crystal; symmetry; case; functional; surface energy [J/m²]
α-Dy(202̄1) surface; -; -; DFT-r2SCAN; 1.06
ThFe2Si2; I4/mmm; (100) surface, 8.0 Å film; MACE-MPA-0 (machine-learned potential); 1.84